Simulation summary

a-Fe62Zr10Si20B8 (at.%) / r2SCAN (remark: a learned potential made the glass) / vibrational entropy at 300 K 3.22 k_B per atom / zero-point energy 44.2 meV/atom